DFT results

At the HSE06 + spin-orbit coupling level, free carriers (electrons) in BaLa2O4 (Fd-3m, No. 227) shows a S (900 K, doping 1e+18 cm⁻³) of -575 μV K⁻¹, a S (900 K, doping 1e+19 cm⁻³) of -379 μV K⁻¹, a S (900 K, doping 1e+20 cm⁻³) of -204 μV K⁻¹ and a S (900 K, doping 1e+21 cm⁻³) of -108 μV K⁻¹.
According to GGA-PBEsol, YAuP (P-6m2, No. 187) has a lowest Γ-point phonon frequency excluding acoustic modes (imaginary reported as negative) of 28.79 1/cm.
At the r2SCAN meta-GGA level, ScCoNiIn (F-43m, No. 216) shows a number of electrons in occupied 3d states per Sc atom of 2.0, a centre of gravity of the occupied Sc 3d states with respect to the Fermi energy of -2.11 eV, a number of electrons in occupied 3d states per Co atom of 7.8, a centre of gravity of the occupied Co 3d states with respect to the Fermi energy of -2.06 eV, a number of electrons in occupied 3d states per Ni atom of 8.9 and a centre of gravity of the occupied Ni 3d states with respect to the Fermi energy of -1.89 eV.
At the r2SCAN meta-GGA level, CaNiSb (Pnma, No. 62) shows a bulk modulus K of 77 GPa.
At the PET-OMat-S (machine-learned potential) level, Mn2Fe3Ge3 (R-3m, No. 166) shows a polycrystalline shear wave velocity of 3.261 km s⁻¹ and a Debye temperature from elastic constants of 478.4 K.
At the r2SCAN meta-GGA level, a NiGa2(112) slab (Immm, No. 71) (without spin polarization) shows an electron work function of 4.4 eV.
At the r2SCAN meta-GGA level, Zr2Mn3Si (P63/mmc) shows a magnetization M of 0.0 μ_B/atom.
According to r²SCAN + spin-orbit coupling, RbKCdF4 (I4mm, No. 107) has a r²SCAN energy gap with spin-orbit interaction of 4.59 eV.
According to r2SCAN meta-GGA, Ba2ScPd7P3 (I-4m2, No. 119) has an average interband dielectric loss factor ε″ over the 800–2500 nm band of 24.
According to r2SCAN meta-GGA, YMg2Ga6 (P6/mmm, No. 191) has an unscreened Drude ħω_p of 6.57 eV, a minimum Drude plasma frequency over polarization directions of 6.31 eV, an energy of the lowest plasmon mode of 14.27 eV, a plasmonic FOM (−Re ε/Im ε) at 633 nm of 0.43, a percentage of solar radiation absorbed by an opaque slab of 27 % and a visible light transmittance of a 10 nm film of 13 %.
At the HSE06 + spin-orbit coupling level, the junction between InSb0.25As0.75 and Ga0.0625In0.9375As on a (001) InAs substrate shows a conduction band offset ΔEc (positive if lower in the first layer) of -0.0712 eV, a valence band offset ΔEv (positive if lower in the second layer) of 0.286 eV, a calculated energy gap of the first layer of 0.0625 eV and a calculated energy gap of the second layer of 0.277 eV.
According to r2SCAN meta-GGA, Ti(PO4)F (C2/c, No. 15) has a hull distance of 0.0 meV/atom, a cohesive energy of the solid of 5.85 eV atom⁻¹ and a ρ of 3.21 g/cm3.
At the r²SCAN's bands fitted to HSE06's (with spin-orbit coupling) level, Ga2SiTe (I-42d, No. 122) (temperature: 600, bands: hse06, carriers: holes, doping: 19) shows a band gap used in the calculation (HSE06 with spin-orbit coupling) of 1.24 eV.
According to DFT-LDA, CaRhF6 (R-3, No. 148) has a magnetization M of 0.1 μ_B/atom.
At the r2SCAN meta-GGA level, NiPd4Zn (P4/mmm, No. 123) shows a slope of ln(magnetic moment) vs. ln(volume) of 0.35 and a hydrostatic bulk modulus of 175 GPa.
According to r2SCAN meta-GGA, BaLaScIrSiO3 (P4/nmm, No. 129) has a ρ of 7.36 g/cm3, an E_hull (compound itself excluded from the hull) of -3 meV/atom, a cohesive energy of the solid of 6.51 eV atom⁻¹ and a density of states at the Fermi level of 0.21 per eV per atom.
According to r2SCAN meta-GGA, Sc3RhO (Cmcm, No. 63) has a single-crystal elastic constant C11 of 170 GPa, a single-crystal elastic constant C12 of 104 GPa, a single-crystal elastic constant C13 of 81.5 GPa, a single-crystal elastic constant C22 of 182 GPa, a single-crystal elastic constant C23 of 112 GPa and a single-crystal elastic constant C33 of 186 GPa.
According to MACE-MPA-0 (machine-learned potential), Ru2Ag2Co (R3m) has an E_f of 0.3 eV atom⁻¹.
At the r²SCAN+rVV10 level, RbAg2NbBr8 (P-1) shows an electron effective mass m* along a direction tilted 21° from the reciprocal axis a* of 0.56 m0, an effective electron mass at 11° to the [111] direction of 0.86 m0 and an effective electron mass at 23° to the [01−1] direction of 2.8 m0.
At the r2SCAN meta-GGA level, Pt4Cu2In2B (I4/mmm, No. 139) shows a reflectance at 450 nm of 54 %, a reflectance at 550 nm of 51 %, a reflectance at 633 nm of 47 % and a reflectance at 650 nm of 47 %.
According to r²SCAN shifted to the HSE06 gap, SrAg2S2 (P-3m1, No. 164) has a calculated absorption edge offset above Eg of 0.05 eV, a direct-transition absorption onset at α = 10 × 10⁴ cm⁻¹ of 3.43 eV, a coefficient of direct absorption for 589 nm light of 3.6 per μm and a limiting efficiency of a 0.5-micrometre-thick solar cell based on the direct absorption spectrum of 24.0 %.
According to r²SCAN+D4, In2Al3P4As (R3m, No. 160) (remark: doubtful: it includes the strain energy of another functional's geometry) has an E_f of -0.5 eV atom⁻¹.
At the r2SCAN meta-GGA level, SrCoNi (Imma, No. 74) shows a partial DOS of Sr 4d states at EF per eV and Sr atom of 0.30, a partial DOS of Ni 3d states at EF per eV and Ni atom of 0.29 and a partial DOS of Co 3d states at EF per eV and Co atom of 0.74.
At the r2SCAN meta-GGA level, Sn2P5O15 (Pc, No. 7) shows a single-crystal elastic constant C44 of 31.2 GPa, a single-crystal elastic constant C55 of 25.8 GPa, a single-crystal elastic constant C66 of 13.5 GPa, a single-crystal elastic constant C15 of -13.4 GPa, a single-crystal elastic constant C25 of -2.3 GPa and a single-crystal elastic constant C35 of -14.4 GPa.
At the r2SCAN meta-GGA level, AuCu3 on GaN(000-1) shows an interfacial energy of 1.52 J/m2.
At the r²SCAN+rVV10 level, Rb2KAlP2 (Ibam, No. 72) shows a bulk modulus K of 22 GPa.
According to r2SCAN meta-GGA, ZrTiSbAs (P-6m2, No. 187) has a number of electrons in occupied 5p states per Sb atom of 3.7, a centre of gravity of the occupied Sb 5p states with respect to the Fermi energy of -3.01 eV, a number of electrons in occupied 4s states per As atom of 1.5, a centre of gravity of the occupied As 4s states with respect to the Fermi energy of -11.93 eV, a number of electrons in occupied 4p states per As atom of 3.8 and a centre of gravity of the occupied As 4p states with respect to the Fermi energy of -3.97 eV.
According to OFR2, a Ni3Si4(11-20) slab (R-3m, No. 166) (9.0-Å-thick slab) has a density of states N(E) averaged over approximately EF ± 0.2 eV of 0.355 states/eV per atom.
At the r2SCAN meta-GGA level, ZrTi3Ru2 (P4/mmm, No. 123) (remark: metallic, and in good metals electrons carry most of the heat) shows a bulk-to-shear modulus ratio of 1.91, a longitudinal speed of sound of 6.02 km s⁻¹, a sound velocity vT (shear mode) of 3.34 km s⁻¹, a mean acoustic wave velocity of 3.72 km s⁻¹, a Debye temperature TD of 438 K and a minimal lattice thermal conductivity (k_min) of 1.1 W/m-K.
At the r²SCAN+rVV10 level, Al2Si4O10(O2) (P-1, No. 2) shows a frequency of the highest phonon mode of 1221 1/cm, a highest Γ-point LO phonon wavenumber of 1221 1/cm, a first moment of the normalized phonon density of states of 544 1/cm, a Debye temperature ΘD based on the mean phonon frequency ⟨ω⟩ of 1044 K, a largest gap in the vibrational density of states (VDOS) of 0 1/cm and a ZPE of 101.2 meV/atom.
According to r²SCAN+rVV10, LaTe (100) on top of Pt (111) has a work of separation of 2.98 J/m2, a minimum atom–atom distance between film and substrate of 2.65 angstrom and a work function of the film minus that of the substrate of -2.91 eV.
At the r²SCAN+rVV10 level, AgAuSe (Cc, No. 9) shows an average QTAIM charge of Ag of 0.36 e, an average QTAIM charge of Au of -0.06 e and an average QTAIM charge of Se of -0.29 e.